PtAl(100) (P213) deposited on RuIn3(001) (P42/mnm) / r2SCAN+rVV10 / minimum atom–atom distance between film and substrate 2.61 Å / dipole potential step across the interface 0.39 eV
Sb(0001) (R-3m) deposited on Ba4As2O(001) (I4/mmm) / r2SCAN+rVV10 / minimum atom–atom distance between film and substrate 3.56 Å / dipole potential step across the interface 1.48 eV